According to PET-OMAD-S (machine-learned potential), TiRu2Al [No. 123] has a volume of the unit cell of 54.45 Å³ and a number of atoms in the cell of 4.
According to HSE06, BaSr2S3 [No. 71] has a cell volume V (12 atoms) of 371.0 Å³.
At the r2SCAN+rVV10 level, InGaS [No. 129] shows a unit-cell volume (6 atoms) of 129.8 Å³.
According to r2SCAN, sodium magnesium trifluoride (NaMgF3) [No. 161] has a volume of the conventional unit cell (hexagonal axes) of 341.1 Å³ and a number of atoms in the cell of 30.
According to r2SCAN, Sr2CoAl2O6 [C2/m] has a cell volume (22 atoms) of 295.0 Å³.
At the r2SCAN level, YSc3S6 [No. 206] shows a volume of the conventional unit cell (Z = 8) of 1798 Å³.
At the PBEsol level, HfCuZn4 [No. 191] shows a conventional cell volume (6 atoms) of 87.49 Å³.
At the optB88-vdW level, W2Mo2Si7Ge [No. 107] shows a cell volume of 338.0 Å³ and a number of formula units Z of 2.
At the PBE level, Ge3SSeTe [No. 44] shows a conventional cell volume of 290.1 Å³ and a number of atoms in the cell of 12.
According to r2SCAN, Fe3Co2As4 [No. 84] has a unit cell volume of 264.8 Å³ and a number of atoms in the cell of 18.
At the r2SCAN level, PbCl2-type barium dibromide shows a cell volume (Z = 4) of 414.8 Å³ and a volume per atom of 34.57 Å³.
At the r2SCAN level, Hf3Fe2Cu [P4/mmm] shows a unit cell volume (6 atoms) of 93.74 Å³.
At the r2SCAN level, Ti6Al2N [No. 164] shows a volume of the unit cell (9 atoms) of 136.0 Å³.
According to PET-OMat-S (machine-learned potential), Al4As3P [No. 221] has a cell volume V of 144.4 Å³ and a number of atoms in the cell of 8.
According to r2SCAN+U, NiFeInO4 [No. 160] has a volume of the unit cell (hexagonal axes) of 235.8 Å³, a number of atoms in the cell of 21 and a volume per atom of 11.23 Å³.
According to r2SCAN, PdCuO2 [No. 166] (remark: doubtful: a missing or small moment may come from starting with too little spin, or none) has a unit-cell volume (hexagonal axes, Z = 3) of 133.0 Å³.
According to r2SCAN, SrAgTiTaO6 [No. 146] has a cell volume V (hexagonal axes) of 363.3 Å³, a number of atoms in the cell of 30 and a volume per atom of 12.11 Å³.
At the r2SCAN+rVV10 level, gray elemental selenium shows a volume of the conventional unit cell (3 atoms) of 80.52 Å³ and a volume per atom of 26.84 Å³.
According to PBEsol, CoPd3 [Cmmm] has a cell volume V (Z = 2) of 110.0 Å³.
At the PBEsol level, sodium aurate (NaAuO2) [No. 12] shows a volume of the conventional unit cell (Z = 2) of 107.5 Å³.
According to PET-MAD-S 1.6 (machine-learned potential), LaNbSi3 [P63/mmc] has a conventional cell volume (10 atoms) of 194.5 Å³.
According to r2SCAN, CsAu2In3 [No. 166] has a unit-cell volume (hexagonal axes, 36 atoms) of 1108 Å³.
According to r2SCAN, V47WN24 [Cm] has a volume of the unit cell (144 atoms) of 1495 Å³.
At the PBEsol level, Hf3TiC4 [No. 221] shows a unit cell volume (8 atoms) of 93.65 Å³.
At the r2SCAN level, cubic potassium cesium antimonide shows a cell volume (Z = 4) of 646.5 Å³.
According to r2SCAN+rVV10, HfZr4Sb4 [P-6c2] has a cell volume V of 394.0 Å³ and a number of formula units Z of 2.
According to r2SCAN, BeCd3S4 [No. 121] has a unit cell volume (16 atoms) of 353.7 Å³ and a volume per atom of 22.11 Å³.
At the r2SCAN level, Ti4AlSiC2 [P-6m2] shows a unit cell volume (Z = 1) of 107.0 Å³.
At the MS0 level, Sc2Y2GaN5 [No. 166] shows a unit cell volume (hexagonal axes, Z = 3) of 370.2 Å³.
At the r2SCAN level, Y2ScGa [P4/mmm] shows a cell volume V (4 atoms) of 105.4 Å³ and a volume per atom of 26.35 Å³.
At the PET-OMAD-S (machine-learned potential) level, WPt3Cu2 [P4/mmm] shows a conventional cell volume of 83.18 Å³ and a number of formula units Z of 1.
At the MACE-MPA-0 (machine-learned potential) level, Rb6Cl2I3Br [C2] shows a unit-cell volume of 1079 Å³, a number of atoms in the cell of 24 and a volume per atom of 44.96 Å³.